First-principles data

formula & space group & functional & remark & result \\
\hline
ScIrCoAl & F-43m & DFT-PBEsol & - & volume of the conventional unit cell 222.2 Å³; number of atoms in the cell 16 \\
ordered Hg$_{0.5}$Cd$_{0.5}$S$_{0.5}$Te$_{0.5}$ & R3m, no. 160 & DFT-PBE & - & volume of the conventional unit cell (hexagonal axes, 12 atoms) 373.7 Å³ \\
Cu$_{3}$Al intermetallic & Pm$\bar{3}$n, no. 223 & PET-OMAD-S (machine-learned potential) & - & volume of the conventional unit cell 97.07 Å³; number of atoms in the cell 8 \\
ZnCo3Fe8O16 & P-4m2 & r²SCAN+U & - & volume of the conventional unit cell 301.8 Å³; number of atoms in the cell 28 \\
Ag4BrClI2 & I4mm & MACE-MPA-0+D3(BJ) (machine-learned potential) & doubtful: it relaxed to a cell whose proportions differ from the given one's by over 8% & volume of the conventional unit cell 439.2 Å³; number of formula units Z 2 \\
MgCdHgSe$_{3}$ (magnesium cadmium mercury selenide) & C222$_{1}$, no. 20 & PET-MAD-S 1.6+D3(BJ) (machine-learned potential) & - & volume of the conventional unit cell 666.3 Å³; number of formula units Z 4 \\
antifluorite Li$_{2}$Te & - & PET-MAD-S 1.6 (machine-learned potential) & - & volume of the conventional unit cell (Z = 4) 274.0 Å³ \\
AgCuFeO4 & C2/m & r²SCAN+U & - & volume of the conventional unit cell 327.3 Å³; number of formula units Z 4; volume per atom 11.69 Å³ \\
KLiSiF6 & P63mc & DFT (r2SCAN) & - & volume of the conventional unit cell (18 atoms) 230.2 Å³; volume per atom 12.79 Å³ \\
GaTiO$_{3}$ (gallium titanium oxide) & C2, no. 5 & r²SCAN+U & - & volume of the conventional unit cell 205.6 Å³; number of atoms in the cell 20 \\
Ru$_{2}$Al$_{3}$ intermetallic & I4/mmm, no. 139 & DFT-PBE & - & volume of the conventional unit cell (10 atoms) 138.2 Å³ \\
CHf$_{2}$O$_{2}$ & P2$_{1}$/m, no. 11 & r²SCAN+rVV10 & - & volume of the conventional unit cell 944.0 Å³; number of formula units Z 16 \\
GaCoO$_{3}$ (gallium cobalt oxide) & Pm$\bar{3}$m, no. 221 & DFT-PBEsol & - & volume of the conventional unit cell (Z = 1) 48.38 Å³ \\
cubic NZr & - & DFT (r2SCAN) & - & volume of the conventional unit cell (8 atoms) 96.46 Å³ \\
ordered Sn$_{0.5}$Ge$_{0.25}$Si$_{0.25}$ & P2$_{1}$/m, no. 11 & DFT (r2SCAN) & - & volume of the conventional unit cell (8 atoms) 223.1 Å³ \\
TiIr & Cmmm & DFT (r2SCAN) & - & volume of the conventional unit cell (8 atoms) 118.7 Å³ \\
CsVBr$_{3}$ (cesium vanadium bromide) & P6$_{3}$/mmc, no. 194 & DFT (r2SCAN) & not the ground state & volume of the conventional unit cell 326.8 Å³; number of formula units Z 2 \\
Co$_{2}$Mn$_{3}$S$_{8}$ (cobalt manganese sulfide) & C2/m, no. 12 & DFT (r2SCAN) & - & volume of the conventional unit cell (Z = 2) 459.4 Å³ \\
TaMoCo$_{5}$Ru intermetallic & P4/mmm, no. 123 & DFT (r2SCAN) & - & volume of the conventional unit cell (Z = 1) 95.63 Å³ \\
Mg2Cd3S5 & I-4m2 & DFT-PBEsol & - & volume of the conventional unit cell 476.9 Å³; number of formula units Z 2 \\
Hf2VWSi4 & Pmmm & rev-vdW-DF2 & - & volume of the conventional unit cell (8 atoms) 124.7 Å³; volume per atom 15.59 Å³ \\
AlO$_{6}$SbSn & P312, no. 149 & DFT (r2SCAN) & - & volume of the conventional unit cell (Z = 1) 95.94 Å³ \\
LaIrSn$_{3}$ intermetallic & I4mm, no. 107 & vdW-DF-cx & - & volume of the conventional unit cell 252.0 Å³; number of atoms in the cell 10 \\
AuCu4 & Immm & PET-OMat-S (machine-learned potential) & - & volume of the conventional unit cell (Z = 2) 131.1 Å³ \\